Calculated properties

In2Al2BAs5 (Cm)
functional: HSE06
cell volume: 453.6 Å³
number of formula units Z: 2

hexagonal diamond silicon (P63/mmc, No. 194)
functional: PBEsol
cell volume V: 80.07 Å³
number of atoms in the cell: 4
volume per atom: 20.02 Å³

Sn2FeNbO6 (P4/mmm)
functional: PET-OMat-S (machine-learned potential)
conventional cell volume (Z = 1): 131.0 Å³

tetragonal AgAuGa2Se4 (I-4, No. 82)
functional: HSE06
volume of the unit cell (Z = 2): 397.9 Å³
volume per atom: 24.87 Å³

tetragonal Cs5CuO2Te (P4/mmm, No. 123)
functional: PBEsol
cell volume: 328.1 Å³
number of formula units Z: 1

Cd2Zn3S3Se2 (R3m)
functional: MACE-MPA-0+D3(BJ) (machine-learned potential)
unit cell volume (hexagonal axes, 30 atoms): 692.3 Å³

bcc potassium
functional: PBEsol
remark: doubtful
unit-cell volume (2 atoms): 141.5 Å³
volume per atom: 70.73 Å³

orthorhombic Pd3Pt3Rh2 (C222, No. 21)
functional: PBEsol
unit cell volume: 230.7 Å³
number of atoms in the cell: 16

HfSiO4 (P63mc)
functional: PBEsol
unit cell volume: 280.3 Å³
number of atoms in the cell: 12

monoclinic AgCrSTe (Cm, No. 8)
functional: PBEsol
conventional cell volume (Z = 2): 170.3 Å³

orthorhombic Ge2Hf3Ni (Pnma, No. 62)
functional: r2SCAN
volume of the conventional unit cell (24 atoms): 423.3 Å³

tetragonal Al5Rh (I4/mcm, No. 140)
functional: r2SCAN
cell volume V: 394.6 Å³
number of atoms in the cell: 24

monoclinic Ag4SSe3Te4Y4 (Pm, No. 6)
functional: r2SCAN
unit-cell volume: 431.1 Å³
number of formula units Z: 1

orthorhombic Au3Nb4Os2Ta6 (Cmmm, No. 65)
functional: r2SCAN
unit cell volume (30 atoms): 518.4 Å³
volume per atom: 17.28 Å³

tetragonal BC3Ti3 (P4/mmm, No. 123)
functional: HISS
volume of the unit cell (Z = 1): 67.63 Å³
volume per atom: 9.661 Å³

tetragonal NaNpO8W2 (I-4, No. 82)
functional: r²SCAN+U
unit cell volume: 325.0 Å³
number of formula units Z: 2